DFT results

| formula | symmetry | case | functional | remark | result |
|---|---|---|---|---|---|
| Co3OF5 | Pmn21, orthorhombic | - | r2SCAN+U | - | dNN(Co–O) 1.74 Å; dNN(Co–F) 2.01 Å |
| CsZnSnBr5 | C2/c | - | r2SCAN+rVV10 | - | E_f -1.2 eV atom⁻¹ |
| Ni2LaGe | P63/mmc, hexagonal | - | r²SCAN | - | L* 76; a* coordinate in CIELAB color space 0.00; CIELAB b* 7; C* (CIELAB color) 7 |
| LaScGa2 | P4/mmm | -0.5% uniaxial strain along [001] | r²SCAN | without LO-TO splitting | ω_max(Γ) 202 cm-1 |
| ZrLa2SrO6 | R-3, rhombohedral | - | LAK | - | electron band mass 0.62 m₀ |
| Mg3Cu2Cl8 | C2/m, monoclinic | - | r²SCAN | - | band gap Eg neglecting spin-orbit coupling (r2SCAN) 3.28 eV |
| TlAg2CdCl8 | P2/m | - | r2SCAN+rVV10 | - | energy above the ground-state hull 21 meV atom⁻¹; cohesive energy 2.63 eV atom⁻¹; ρ 4.53 g cm⁻³; heat of formation with spin-orbit effects included -0.907 eV atom⁻¹ |
| Np3ScK4Se8 | R-3m, rhombohedral | - | r2SCAN+rVV10 | - | 3p-projected electron count per K site in the occupied bands 6.0; band center ε_3p − E_VBM of occupied K states -14.49 eV; 3d-projected electron count per Sc site in the occupied bands 1.5; 6d-projected electron count per Np site in the occupied bands 1.9; 5f-projected electron count per Np site in the occupied bands 4.2; band center ε_5f − E_VBM of occupied Np states -0.61 eV |